{"formula": "Li2HPO4", "sg": "Pmn21", "xc": "DFT (r2SCAN)", "r2SCAN band gap without spin-orbit coupling [eV]": 5.92}